rhombohedral Mn$_5$O$_8$ (space group R-3m)
functional: r²SCAN
cell volume (hexagonal axes, 39 atoms): 435.6 Å³

WNbCu3Al3 intermetallic (space group P4mm)
functional: r²SCAN
unit cell volume: 113.8 Å³
number of atoms in the cell: 8
volume per atom: 14.23 Å³

orthorhombic MoZrTi$_2$Si$_4$ (space group Pmmm)
functional: PET-MAD-S 1.6 (machine-learned potential)
unit cell volume: 123.0 Å³
number of atoms in the cell: 8
volume per atom: 15.37 Å³

tetragonal Rb$_3$WO$_4$F (space group I4/mcm)
functional: r²SCAN
conventional cell volume (Z = 4): 725.8 Å³